1. In6WO12 (R-3), Eu on In's site, in the growth that favours it most: r2SCAN with HSE06 band edges defect formation energy of the -1 charge state for E<sub>F</sub> at the valence band edge 4.22 eV
2. CaAgSbTe3 (P21/m), Sb vacancy, in the growth that favours it most: r2SCAN+rVV10 with HSE06 band edges (remark: further charges may be stable) defect formation energy of the +1 charge state for E<sub>F</sub> at the valence band edge 1.45 eV, defect formation energy of the -1 charge state for E<sub>F</sub> at the valence band edge 1.84 eV, defect formation energy of the -3 charge state for E<sub>F</sub> at the valence band edge 1.97 eV
3. zinc-blende magnesium sulphide, N atom occupying a S lattice site, at the allowed chemical potentials that minimize its formation energy: r2SCAN with HSE06 band edges (remark: further charges may be stable) defect formation energy of the +1 charge state for E<sub>F</sub> at the valence band edge 2.02 eV, defect formation energy of the 0 charge state for E<sub>F</sub> at the valence band edge 2.55 eV, defect formation energy of the -1 charge state for E<sub>F</sub> at the valence band edge 3.97 eV
4. C<sub>6</sub>H<sub>7</sub>N<sub>3</sub>O<sub>3</sub> (P2<sub>1</sub>2<sub>1</sub>2<sub>1</sub>, no. 19), vacant H site, 4a site (0.05, 0.38, 0.37), in equilibrium with the host's decomposition products: r2SCAN+rVV10 with HSE06 band edges defect formation energy of the +1 charge state for E<sub>F</sub> at the valence band edge -0.13 eV, defect formation energy of the 0 charge state for E<sub>F</sub> at the valence band edge 1.33 eV, defect formation energy of the -1 charge state for E<sub>F</sub> at the valence band edge 4.33 eV
5. Cu<sub>2</sub>ZnSiTe<sub>2</sub>S<sub>2</sub> (C2, no. 5), N atom occupying a S lattice site, at the allowed chemical potentials that minimize its formation energy: r2SCAN with HSE06 band edges defect formation energy of the 0 charge state for E<sub>F</sub> at the valence band edge 3.04 eV, defect formation energy of the -1 charge state for E<sub>F</sub> at the valence band edge 3.26 eV
6. Zn2As2O7 (C2/c), F on O's site, site 8f at 0.05 0.35 0.44, in the growth that favours it most: r2SCAN with HSE06 band edges defect formation energy of the +1 charge state for E<sub>F</sub> at the valence band edge -1.46 eV, defect formation energy of the 0 charge state for E<sub>F</sub> at the valence band edge 1.66 eV, defect formation energy of the -1 charge state for E<sub>F</sub> at the valence band edge 3.78 eV
7. ordered Mg<sub>0.5</sub>Zn<sub>0.5</sub>Se (Pmn2<sub>1</sub>, no. 31), Se on the Zn site, at the allowed chemical potentials that minimize its formation energy: r2SCAN+rVV10 with HSE06 band edges defect formation energy of the +2 charge state for E<sub>F</sub> at the valence band edge 0.68 eV, defect formation energy of the +1 charge state for E<sub>F</sub> at the valence band edge 1.02 eV, defect formation energy of the 0 charge state for E<sub>F</sub> at the valence band edge 1.81 eV, defect formation energy of the -1 charge state for E<sub>F</sub> at the valence band edge 3.85 eV, defect formation energy of the -2 charge state for E<sub>F</sub> at the valence band edge 6.19 eV
8. Dy2O3 (P-3m1), Mg on Dy's site, in the growth that favours it most: r2SCAN with HSE06 band edges (remark: further charges may be stable) defect formation energy of the +1 charge state for E<sub>F</sub> at the valence band edge 1.58 eV, defect formation energy of the 0 charge state for E<sub>F</sub> at the valence band edge 1.83 eV, defect formation energy of the -1 charge state for E<sub>F</sub> at the valence band edge 2.81 eV
9. barium magnesium phosphide (BaMg<sub>2</sub>P<sub>2</sub>) (P-3m1, no. 164), Mg on the Ba site, at the allowed chemical potentials that minimize its formation energy: r2SCAN+rVV10 with HSE06 band edges (remark: further charges may be stable) defect formation energy of the 0 charge state for E<sub>F</sub> at the valence band edge 0.90 eV
10. Cs<sub>5</sub>Nb<sub>2</sub>S<sub>4</sub>Cl<sub>9</sub> (Immm, no. 71), Br atom occupying a Cl lattice site, 2b site (0, 0.5, 0.5), under growth conditions most favorable to the defect: r2SCAN+rVV10 with HSE06 band edges defect formation energy of the 0 charge state for E<sub>F</sub> at the valence band edge 0.17 eV
11. LiTaF<sub>6</sub> (lithium hexafluorotantalate) (R-3, no. 148), vacant F site, at the allowed chemical potentials that minimize its formation energy: r2SCAN with HSE06 band edges defect formation energy of the +1 charge state for E<sub>F</sub> at the valence band edge -4.90 eV, defect formation energy of the 0 charge state for E<sub>F</sub> at the valence band edge 1.85 eV, defect formation energy of the -1 charge state for E<sub>F</sub> at the valence band edge 10.58 eV
12. KLaS<sub>2</sub> (potassium lanthanum sulfide) (R-3m, no. 166), P atom occupying a S lattice site, at the allowed chemical potentials that minimize its formation energy: r2SCAN+rVV10 with HSE06 band edges defect formation energy of the +3 charge state for E<sub>F</sub> at the valence band edge -1.32 eV, defect formation energy of the +2 charge state for E<sub>F</sub> at the valence band edge -0.36 eV, defect formation energy of the 0 charge state for E<sub>F</sub> at the valence band edge 1.30 eV, defect formation energy of the -1 charge state for E<sub>F</sub> at the valence band edge 3.05 eV
13. silver cadmium tin sulfide (Ag<sub>2</sub>CdSnS<sub>4</sub>) (I-42m, no. 121), vacant Sn site, at the allowed chemical potentials that minimize its formation energy: r2SCAN+rVV10 with HSE06 band edges (remark: further charges may be stable) defect formation energy of the +3 charge state for E<sub>F</sub> at the valence band edge 1.98 eV, defect formation energy of the +2 charge state for E<sub>F</sub> at the valence band edge 1.48 eV, defect formation energy of the +1 charge state for E<sub>F</sub> at the valence band edge 2.21 eV, defect formation energy of the 0 charge state for E<sub>F</sub> at the valence band edge 2.81 eV, defect formation energy of the -1 charge state for E<sub>F</sub> at the valence band edge 4.12 eV, defect formation energy of the -2 charge state for E<sub>F</sub> at the valence band edge 5.46 eV
14. Cu<sub>3</sub>NbSe<sub>2</sub>S<sub>2</sub> (Cmm2, no. 35), W atom occupying a Nb lattice site, at the allowed chemical potentials that minimize its formation energy: r2SCAN with HSE06 band edges (remark: further charges may be stable) defect formation energy of the +1 charge state for E<sub>F</sub> at the valence band edge -0.69 eV, defect formation energy of the -1 charge state for E<sub>F</sub> at the valence band edge 3.13 eV
15. BeCN2 (I-4m2), Li on Be's site, in equilibrium with the phases into which the crystal would decompose: r2SCAN with HSE06 band edges (remark: further charges may be stable) defect formation energy of the 0 charge state for E<sub>F</sub> at the valence band edge 1.62 eV, defect formation energy of the -1 charge state for E<sub>F</sub> at the valence band edge 2.62 eV
16. ordered LiTa<sub>0.125</sub>Nb<sub>0.875</sub>O<sub>3</sub> (R3, no. 146), vacant Ta site, at the allowed chemical potentials that minimize its formation energy: r2SCAN with HSE06 band edges (remark: further charges may be stable) defect formation energy of the -3 charge state for E<sub>F</sub> at the valence band edge 14.47 eV, defect formation energy of the -4 charge state for E<sub>F</sub> at the valence band edge 16.38 eV, defect formation energy of the -5 charge state for E<sub>F</sub> at the valence band edge 18.36 eV